First-principles data

CrTlCs2F6 [Fm-3m] / r2SCAN+rVV10 (remark: other calculations of this phase find no net moment) / net magnetic moment per formula unit: 3.0 μB